crystal, space group, method, result
InTiO3, "P-31m, no. 162", HSE06, cell volume (Z = 2) 154.9 Å³
TmAu3, "C2/m, no. 12", PBE, cell volume (Z = 10) 787.6 Å³